Calculated properties

NiGe2 [Pnnm] by MS-PBEl → atomic volume 15.1 Å³ per atom
orthorhombic As1 Nb1 O4 [Pnma, no. 62] by r²SCAN+D4 → atomic volume 13.7 Å³ per atom
Sr2GaSbP [P21/m] by DFT (PBEsol) → atomic volume 29.1 Å³ per atom
tetragonal Ga1 Ni9 Sc2 [P4/mmm, no. 123], under biaxial strain of -1.2% in the (001) plane by DFT (PBEsol) → atomic volume 11.7 Å³ per atom
orthorhombic ordered GaP0.5Sb0.5 [Pmc21, no. 26] by DFT-LDA → atomic volume 23.4 Å³ per atom
orthorhombic Bi1 Zr5 [Cmmm, no. 65] by r2SCAN meta-GGA → atomic volume 23.3 Å³ per atom
tetragonal Cr1 Ru1 V2 [P4/mmm, no. 123] by r2SCAN meta-GGA → atomic volume 13.1 Å³ per atom
monoclinic ordered Sc2P0.5As0.5Bi [P2/m, no. 10] by rVV10 → atomic volume 23.7 Å³ per atom
orthorhombic Ag1 Se3 Sr1 Y1 [Cmcm, no. 63] by r2SCAN meta-GGA → atomic volume 25.8 Å³ per atom
orthorhombic Fe2 Hf1 In1 [Pmma, no. 51] by r2SCAN meta-GGA → atomic volume 16.7 Å³ per atom
hexagonal N1 Sb3 Sc5 [P63/mcm, no. 193] by r2SCAN meta-GGA → atomic volume 20.0 Å³ per atom
orthorhombic Cu1 Na2 S4 Sb1 [Amm2, no. 38], under biaxial strain of -1.5% in the (001) plane by DFT (PBEsol) → atomic volume 24.6 Å³ per atom
monoclinic Ag1 Au1 Ni2 Pb4 [P2/m, no. 10] by r2SCAN meta-GGA → atomic volume 21.8 Å³ per atom
cubic Cd1 La3 O1 [Pm-3m, no. 221] by DFT (PBEsol) → atomic volume 25.1 Å³ per atom
NiAs-type BaO [P63/mmc, no. 194], at p = 4 GPa by rigid-ion Morse (force field) → atomic volume 19.6 Å³ per atom
monoclinic ordered Al2Se1.5S0.5Te [C2, no. 5] by HISS → atomic volume 26.1 Å³ per atom